Computed values

[r2SCAN] PdAsS (P2_13): minimum site-exchange energy of two unlike atoms = 2.60 eV
[r2SCAN+rVV10] BiRuTe (P2_1/c), elements: metals: minimum site-exchange energy of two unlike atoms = -0.02 eV
[r2SCAN+rVV10] ZrGeTe4 (Cmc2_1): minimum site-exchange energy of two unlike atoms = 0.82 eV
[r2SCAN+rVV10] CsSc3Te5 (C2/m), elements: metals: minimum site-exchange energy of two unlike atoms = 3.59 eV
[r2SCAN] BaLu2Se4 (Pnma): minimum site-exchange energy of two unlike atoms = 2.62 eV
[r2SCAN] Ho2MgTe4 (Fd-3m): minimum site-exchange energy of two unlike atoms = 1.27 eV
[r2SCAN+U] FeTaO4 (P2/c): minimum site-exchange energy of two unlike atoms = 0.86 eV